DFT results

formula & space group & method & result \\
\hline
HfPdSb & Pnma & r2SCAN & volume of the conventional unit cell 232.0 Å³; number of atoms in the cell 12 \\
PbPtSe & Pca2$_{1}$ & vdW-DF3-opt2 & volume of the conventional unit cell 267.7 Å³; number of atoms in the cell 12 \\
Li$_{2}$Mn$_{3}$CuP$_{3}$ & Pmmn & r2SCAN & volume of the conventional unit cell (Z = 2) 266.8 Å³; volume per atom 14.82 Å³ \\
SrB$_{2}$S$_{4}$ & I4/m & r2SCAN & volume of the conventional unit cell (14 atoms) 273.7 Å³ \\